MACE-MPA-0 (machine-learned potential) gives hexagonal GeSnO4 (P6_3mc) a volume of the unit cell (12 atoms) of 306.3 Å³.
r2SCAN+rVV10 predicts that Tl3TaSeS3 (R3m) has a volume of the unit cell (hexagonal axes) of 687.8 Å³ and a number of atoms in the cell of 24.
rVV10 predicts that monoclinic C7H3F2As (P2_1/m) has a volume of the unit cell of 340.3 Å³ and a number of atoms in the cell of 26.
vdW-DF3-opt1 gives tetragonal Cd2ZnSe3 (I-4m2) a volume of the unit cell of 311.6 Å³ and a number of formula units Z of 2.
r2SCAN+rVV10 gives monoclinic Hg3S2 (C2/m) a volume of the unit cell (10 atoms) of 251.8 Å³.
DFT-HSE06 predicts that Nb2Mn3Ge (R-3m) (remark: doubtful) has a volume of the unit cell (hexagonal axes) of 294.6 Å³, a number of atoms in the cell of 18 and a volume per atom of 16.36 Å³.
PET-MAD-S 1.6 (machine-learned potential) predicts that Ba4Pt (Pm-3m) has a volume of the unit cell (Z = 1) of 253.3 Å³.
DFT-PBE predicts that CdMg4S4Te (R3m) has a volume of the unit cell (hexagonal axes) of 763.9 Å³ and a number of formula units Z of 3.